- antifluorite Ir$_{2}$P(110)/cubic Bi$_{2}$Sn$_{2}$O$_{7}$(110) stack: r²SCAN+rVV10 minimum interfacial distance 1.58 Å, interface dipole Δ 0.24 eV
- dolomite-type barium titanium borate in R-3, #148, at 300 K: r²SCAN κ$_{L}$,a 3.5 W m⁻¹ K⁻¹, κ$_{L}$,b 3.5 W m⁻¹ K⁻¹, κ$_{lat}$ (c axis) 0.93 W m⁻¹ K⁻¹
- Sb1 Te3 in Pmmm, #47: r²SCAN+rVV10 optical dielectric constant (real part, 633 nm) -33, dielectric loss factor ε″ at 633 nm wavelength 12
- melilite-type Ba$_{2}$ZnGe$_{2}$OS$_{6}$, conduction-band electrons: r²SCAN+SOC maximum power factor divided by relaxation time at room temperature with a Seebeck coefficient magnitude of at least 100 μV/K 2.2 ×10¹⁰ W/(m K² s), maximum power factor divided by relaxation time at 600 K with a Seebeck coefficient magnitude of at least 100 μV/K 6.6 ×10¹⁰ W/(m K² s), maximum power factor divided by relaxation time at 900 K with a Seebeck coefficient magnitude of at least 100 μV/K 17 ×10¹⁰ W/(m K² s)
- Mo1 N1 Sn1 in P4/nmm, #129: r²SCAN+rVV10 ΔH$_{f}$ 0.0 eV per atom
- K3HgPb4 in Pmmn: r²SCAN calculated E$_{g}$ 0.0 eV
- Fe1 Na1 Pd2 in P4/mmm, #123: r²SCAN calculated E$_{g}$ 0.0 eV
- zinc hexafluorotitanate in R-3, #148, Ta$_{\mathrm{Ti}}$ defect: r²SCAN with HSE06 band edges (remark: further charges may be stable; Its formation energy is below zero at every Fermi level, so either the crystal takes up this defect in bulk, or a competing phase that would limit it isn't listed) (+/0) defect level above the top of the valence band 4.91 eV, (+/0) defect level below the bottom of the conduction band 1.63 eV
- Au1 Ir2 La2 in Immm, #71: r²SCAN spectral reflectance R(λ) at 450 nm 47 %, spectral reflectance R(λ) at 550 nm 46 %, spectral reflectance R(λ) at 633 nm 46 %, spectral reflectance R(λ) at 650 nm 48 %
- zinc triflate in R-3, #148, hole transport: r²SCAN+SOC absolute Seebeck coefficient S(T = 600 K) at doping level N = 1e+18 cm⁻³ 786 uV/K, absolute Seebeck coefficient S(T = 600 K) at doping level N = 1e+19 cm⁻³ 588 uV/K, absolute Seebeck coefficient S(T = 600 K) at doping level N = 1e+20 cm⁻³ 389 uV/K, absolute Seebeck coefficient S(T = 600 K) at doping level N = 1e+21 cm⁻³ 188 uV/K
- O7 W2 in I-4, #82: HSE06 calculated smallest direct gap 3.51 eV
- N6 Sr3 U1 Zr2 in C2/m, #12: r²SCAN upper limit of the phonon spectrum 559 cm-1, average phonon frequency 279 cm-1, Debye temp. (from avg. phonon frequency) 535 K, widest phononic band gap 22 cm-1, ZPVE 51.9 meV per atom, specific heat capacity at constant volume c$_{V}$ (T = 298 K) 0.329 J g⁻¹ K⁻¹
- Bi2 Ca2 Se5 in P-3m1, #164: HSE06 ΔH$_{f}$ -1.2 eV per atom
- Al2 Se2 Te1 in I4$_{1}$md, #109, (110) surface, terminated by a half-occupied layer of Se over Al: r²SCAN+rVV10 surface energy γ 0.6 J/m2
- B18 Li1 N18 in P3m1, #156, no spin: r²SCAN+D4 mean atomic volume 9 Å3/atom
- Br2 Hg1 Pb2 S2 in C2/m, #12, on the lattice of Pb2HgS2I2: rev-vdW-DF2 mean nearest-neighbour distance 2.724 Å, ⟨d$_{NN}$⟩ (Br site, 6-fold coordination) 3.483 Å
- As2 Ca1 O6 in P-31m, #162, O$_{\mathrm{i}}$ defect: r²SCAN with HSE06 band edges (remark: further charges may be stable) ZPL of the conduction-band-to-defect transition (initial charge state +1) 3.99 eV, reorganization energy for electron capture by the q = +1 defect 1.48 eV, mean phonon energy ħω for electron capture at q = +1 66 meV, lower limit on the Huang–Rhys factor for electron capture by a center of charge +1 22.5, classical nonradiative multiphonon (NMP) barrier for electron capture in charge state +1 1.06 eV, peak photon energy emitted if electron capture by the +1 charge state is radiative 2.51 eV
- mercuric chloride in Pnma, #62: rev-vdW-DF2 ΔH$_{f}$ -0.7 eV per atom; vs expt.: formation enthalpy -230.1 kJ/mol, or -0.7949 eV/atom (298.15 K)
- sodium carbide in Immm, #71, Li$_{\mathrm{Na}}$ defect, 1 in 16: HSE06 (remark: doubtful: it includes the strain energy of another functional's geometry) energy of substitution -0.2 eV
- ordered K$_{2}$Se$_{0.5}$S$_{0.5}$ in P4/mmm, #123: QSGW with the vertex vertex-corrected QSGW band gap 4.40 eV, smallest direct gap in vertex-corrected quasiparticle self-consistent GW 4.42 eV
- Bi4Nb2O11 in P-1: r²SCAN highest polar LO phonon frequency 847 cm-1
- Ag5 Bi1 Se4 in C2/m, #12: r²SCAN D(E$_{F}$) with spin-orbit interaction 0.002 per eV per atom
- CuAu-I Ga$_{0.5}$Al$_{0.5}$As, (001) surface, terminated by a half-occupied layer of Ga over As, from the bulk band edges: r²SCAN E$_{vac}$ − E$_{VBM}$ 5.1 eV
- ordered Mg$_{0.5}$Zn$_{0.5}$Te in Pmn2$_{1}$, #31: r²SCAN+rVV10 mean Mg Bader volume 7.5 Å³, mean Zn Bader volume 17.1 Å³, mean Te Bader volume 49.0 Å³